formula	symmetry	method	result
ordered In₀.₇₅Al₀.₂₅Sb	P3m1	PET-OMAD-S (machine-learned potential)	cell volume V (8 atoms) 265.0 Å³
NaAlTe2	I-42d	r2SCAN	conventional cell volume 541.9 Å³; number of formula units Z 4
Ta₂NbIrNi₂	I4mm	LDA	cell volume V (24 atoms) 342.4 Å³
MgGeO₃ ilmenite	-	PBE+U	volume of the unit cell (hexagonal axes, Z = 6) 309.7 Å³
Hf₂ZrTiO₈	Cmmm	PBEsol	cell volume V 286.1 Å³; number of formula units Z 2
Rb₂MgFeH₆	P3̄m1	r2SCAN	unit cell volume (Z = 1) 149.0 Å³
Sr₂CoCrO₆	Cm	r2SCAN+U	unit cell volume (Z = 2) 229.4 Å³; volume per atom 11.47 Å³
Y₈CoIr₃Pd₂	Pm	HSE06	cell volume V 315.0 Å³; number of atoms in the cell 14
LaCu₆Ti₈O₂₄	Pm3̄	r2SCAN	unit-cell volume 402.9 Å³; number of atoms in the cell 39; volume per atom 10.33 Å³
HgP2	P-3m1	r2SCAN+D4	unit-cell volume 69.27 Å³; number of atoms in the cell 3
Ca₂SnSe₄	Pnma	r2SCAN+rVV10	cell volume 839.2 Å³; number of atoms in the cell 28; volume per atom 29.97 Å³
Fe₅Co	P2/m	r2SCAN	unit cell volume (6 atoms) 69.30 Å³
C₂Si₃	R3m	PBEsol	cell volume V (hexagonal axes) 352.6 Å³; number of atoms in the cell 30
AgAlSeTe	I2₁2₁2₁	r2SCAN	conventional cell volume 441.6 Å³; number of atoms in the cell 16
Ba₃Bi₂Te₂S₄	R3̄m	r2SCAN+rVV10	volume of the conventional unit cell (hexagonal axes) 1066 Å³; number of formula units Z 3; volume per atom 32.29 Å³
LaRhO₃	Pnma	r2SCAN	unit-cell volume (Z = 4) 250.6 Å³; volume per atom 12.53 Å³
ScB₃O₆	C2	vdW-DF2	conventional cell volume (Z = 2) 240.4 Å³
Ag2Ge2RuS5	Amm2	r2SCAN+rVV10	unit cell volume 777.2 Å³; number of formula units Z 4; volume per atom 19.43 Å³
CaCo₅As₃	Cmcm	r2SCAN	unit cell volume (36 atoms) 515.2 Å³; volume per atom 14.31 Å³
MgAg₅Sn	C2/c	r2SCAN	volume of the unit cell 525.8 Å³; number of formula units Z 4
CeVO₄F	C2/m	r2SCAN	unit cell volume 434.6 Å³; number of atoms in the cell 28; volume per atom 15.52 Å³
Y₂CS	R3̄m	r2SCANh	conventional cell volume (hexagonal axes) 228.5 Å³; number of formula units Z 3
TlBiO₃	Pna2₁	rev-vdW-DF2	unit-cell volume 308.6 Å³; number of formula units Z 4
VWSi₂C₄	P3m1	PBEsol	volume of the conventional unit cell (8 atoms) 88.36 Å³
Fe₇CrMo₁₂O₄₈	R3	r2SCAN+U	unit cell volume (hexagonal axes) 3476 Å³; number of atoms in the cell 204
Nd₄ZnS₃	I4/mmm	r2SCAN	unit cell volume 395.7 Å³; number of formula units Z 2
HfTeF₂	P4/mmm	TPSS	unit cell volume (Z = 1) 94.65 Å³
CuZr	R3̄m	PBEsol	unit-cell volume (hexagonal axes, Z = 3) 104.5 Å³
BaSnGeO5	C2/c	r2SCAN	unit cell volume 462.1 Å³; number of atoms in the cell 32
TiMoAlC	P3̄m1	r2SCAN+rVV10	unit cell volume 107.2 Å³; number of formula units Z 2
Ge₃Ga₂Te₆	R3̄m	r2SCAN+rVV10	conventional cell volume (hexagonal axes, 33 atoms) 880.7 Å³
MgVO₃	R3̄	PBEsol	volume of the unit cell (hexagonal axes, 30 atoms) 295.2 Å³; volume per atom 9.840 Å³